formula	symmetry	method	remark	result
CoPt intermetallic	Cmcm	DFT (r2SCAN)	-	magnetic moment 2.5 μB per formula unit
delafossite copper indium oxide	R-3m	r²SCAN+U	-	total magnetic moment 0.00 μB per formula unit
dysprosium nickel technetium oxide (Dy2NiTcO6)	P2_1/c	r²SCAN+U	4f moments left out	total spin moment 1.0 μB/formula unit
molybdenum nickel phosphide (MoNiP8)	P-31c	DFT (r2SCAN)	-	magnetic moment per formula unit 0.00 μB
CuNi3O5	Cm	DFT (r2SCAN)	the magnetic order is undecided	total magnetic moment 0.33 μB/formula unit
Li2SrAl4 intermetallic	R-3m	DFT (r2SCAN)	-	net magnetic moment 0.00 μB/formula unit
Ag2Al3 intermetallic	P-3m1	DFT (r2SCAN)	-	magnetic moment 0.00 μB/formula unit
Ti4GaAl3 intermetallic	Pmmm	DFT (r2SCAN)	-	net moment 0.00 μB/formula unit
Sr2CoCu	R3m	optB88-vdW	-	net moment 0.35 μB/formula unit
HfRhGa2 intermetallic	I4mm	DFT (r2SCAN)	-	total spin moment per formula unit 0.00 μB
Mn2Au intermetallic	I4/mmm	DFT-PBE	not the ground state	magnetic moment 6.99 μB/formula unit
MoIn23As7Te24Se	Cm	r²SCAN+rVV10	the magnetic order is undecided	net magnetic moment 3.97 μB/formula unit
scandium oxide (Sc4O3)	Pm-3m	DFT (r2SCAN)	-	net moment per formula unit 0.00 μB
barium gallium tin antimonide (Ba2Ga6Sn9Sb2)	F-43m	r²SCAN+rVV10	-	total magnetic moment per formula unit 0.00 μB
MnRh2Sb	I4/mmm	DFT (r2SCAN)	-	total magnetic moment per formula unit 4.49 μB
Mn4Nd6P4O7	P-4m2	DFT (r2SCAN)	4f moments left out	total spin moment 0.00 μB per formula unit
strontium tin sulfide (SrSn3S4)	R3m	r²SCAN+rVV10	-	magnetic moment 0.00 μB/formula unit
FeRu4In5	P4/mmm	DFT (r2SCAN)	another spin order may be lower	total magnetization per formula unit 2.58 Bohr magnetons
In31AsO48	R3	r²SCANh	-	total spin moment 0.00 μB/formula unit
gallium orthophosphate	P-43m	DFT (r2SCAN)	-	total spin moment 0.00 μB/formula unit
Be2BPN4	I-4	DFT-PBEsol	-	magnetic moment 0.00 μB per formula unit
niobium nickel silicide (Nb3NiSi2)	Pnma	DFT (r2SCAN)	-	net magnetic moment 0.00 μB per formula unit
FeCoSbO6	P-31c	r²SCAN+U	-	total spin moment per formula unit 6.00 μB
La4AsN2Te2	C2/m	r²SCAN+rVV10	-	total magnetic moment per formula unit 0.00 μB